DFT results

PBEsol predicts that BaSe₃ (No. 113) has a lowest optical phonon at the zone centre (negative if imaginary) of 59.12 cm⁻¹, a mean linear thermal expansion coefficient at 300 K of 21.00 10⁻⁶/K, a mean Grüneisen parameter at 300 K of 1.508, a heat capacity at constant pressure at 300 K of 99.44 J/(mol K) and an entropy at 298.15 K of 173.20 J/(mol K).